When conduction-band electrons in Ag₂CdSiTe₃S (Cm) is calculated with HSE06 with spin–orbit coupling, the largest ratio of power factor to scattering time at 300 K is 3.1 ×10¹⁰ W/(m K² s), the largest ratio of power factor to scattering time at 600 K is 12 ×10¹⁰ W/(m K² s) and the largest ratio of power factor to scattering time at 900 K is 25 ×10¹⁰ W/(m K² s).
We ran r2SCAN meta-GGA on amorphous Ta52Mo38Ni10 (remark: a learned potential made the glass; some cells are partly ordered) and found that its harmonic phonon specific heat at 500 K is 0.180 J g⁻¹ K⁻¹ and its harmonic phonon specific heat at 600 K is 0.181 J g⁻¹ K⁻¹.
We ran r2SCAN meta-GGA on MnAuAl2 (P4/mmm) and found that its NN Mn–Al separation is 2.65 Å and its NN Au–Al separation is 2.80 Å.
When W₂CoNiAl₄ (P4mm) is calculated with DFT (PBEsol), the formation enthalpy is -0.26 eV atom⁻¹.